{"formula": "Sc6Zr3SO2", "sg": "C2/m", "xc": "DFT-LDA", "unit-cell volume [Å³]": 425.0, "number of formula units Z": 2}